Formula; Space group; Theory; Unit cell volume (hexagonal axes, 240 atoms) [Å³]
Sc3Gd13O24; R-3, no. 148; DFT-r2SCAN; 3598